DFT results

- Zn2As3Br [Cc]: HSE06 net magnetic moment 0.00 μB/formula unit
- FeMnNi3 [Cmcm]: PBEsol (remark: doubtful: the run may have ended in a false, metastable or unconverged electronic or spin state; another spin order may be lower) magnetic moment 8.02 μB/formula unit
- MnIn4 [Im-3m, No. 229]: PBEsol total spin moment per formula unit 0.00 μB
- Cs7Cu2Bi3 [R-3m, No. 166]: r²SCAN magnetic moment per formula unit 0.00 μB
- Be2GeSiN4 [Pc]: r²SCAN magnetic moment 0.00 μB per formula unit
- EuInAlGe2 [P3m1, No. 156]: rev-vdW-DF2+U (remark: another spin order may be lower) net magnetic moment 6.98 μB/formula unit
- InAlSn [Pm]: r²SCAN total spin moment 0.00 μB per formula unit
- HfTaMn2 [P4/mmm]: LDA magnetic moment 0.00 μB/formula unit